Simulation summary

Al2Ru (space group I4/mmm, #139) by r2SCAN meta-GGA -> conventional cell volume 82.22 Å³, number of formula units Z 2
Al5Cu4Ag3 (space group Cmm2, #35) by EAM (force field) -> conventional cell volume (24 atoms) 378.2 Å³, volume per atom 15.76 Å³
AgVMoO8Te (space group P21/c, #14) by r2SCAN meta-GGA -> conventional cell volume (Z = 4) 725.8 Å³
Ir6NbTa (space group Fm-3m, #225) by DFT (PBEsol) -> conventional cell volume 468.7 Å³, number of formula units Z 4, volume per atom 14.65 Å³
Nb3Ge5 (space group C2/c, #15) by r2SCAN meta-GGA -> conventional cell volume 536.0 Å³, number of atoms in the cell 32, volume per atom 16.75 Å³
HfSSe (space group P63mc, #186) by HSE06+D3(BJ) -> conventional cell volume (Z = 2) 136.5 Å³, volume per atom 22.74 Å³
Ga20Y11SbO48 (space group C2, #5) by r2SCANh -> conventional cell volume (160 atoms) 1846 Å³, volume per atom 11.54 Å³
BaFCl (space group P4/nmm, #129) by PBEsol+U -> conventional cell volume (Z = 2) 135.0 Å³, volume per atom 22.50 Å³
ordered ThSi0.5Ge0.5 (space group Pmc21, #26) by DFT (PBEsol) -> conventional cell volume (8 atoms) 193.5 Å³
AgO (space group P21/c) by r2SCAN meta-GGA -> conventional cell volume (Z = 4) 108.2 Å³
CdSb (cadmium monoantimonide) (space group Pbca, #61) by B3LYP -> conventional cell volume 502.7 Å³, number of atoms in the cell 16
PbCaF4 (space group P21/m, #11) by PET-MAD-S 1.6 (machine-learned potential) -> conventional cell volume 171.9 Å³, number of atoms in the cell 12
NiPtAl (space group I4mm) by DFT (PBEsol) -> conventional cell volume (Z = 2) 76.78 Å³
SbBO3 (space group C2, #5) by DFT (PBE) -> conventional cell volume (40 atoms) 765.6 Å³, volume per atom 19.14 Å³
BaMoSe3 (space group P63/mmc) by DFT (PBEsol) -> conventional cell volume (Z = 2) 247.1 Å³
rutile vanadium(IV) oxide (space group P42/mnm, #136) by r2SCAN meta-GGA -> conventional cell volume 58.34 Å³, number of formula units Z 2
ZnSiN2 (space group R3m) by MACE-MPA-0+D3(BJ) (machine-learned potential) -> conventional cell volume (hexagonal axes) 127.1 Å³, number of formula units Z 3
Cu2TeSe (space group P-6m2, #187) by RPBE+D3 -> conventional cell volume 75.26 Å³, number of formula units Z 1
Ag2LiGe (space group Fm-3m, #225) by DFT-LDA -> conventional cell volume 241.2 Å³, number of formula units Z 4
Pd2Ba3S (space group Cmmm, #65) by r2SCAN meta-GGA -> conventional cell volume 387.0 Å³, number of atoms in the cell 12, volume per atom 32.25 Å³
Cs2SnBrClI2 (space group C2/m) by PET-OMAD-S+D3(BJ) (machine-learned potential) -> conventional cell volume (Z = 2) 565.6 Å³
HfTi3CN3 (space group Amm2, #38) by DFT (PBE) -> conventional cell volume 165.5 Å³, number of atoms in the cell 16
VHfN2 (space group Pmmn, #59) by PET-OMat-S (machine-learned potential) (remark: not the ground state) -> conventional cell volume (Z = 2) 83.56 Å³
Al2MgCaBa2F14 (space group C2/c, #15) by r2SCAN+rVV10 -> conventional cell volume (Z = 4) 1011 Å³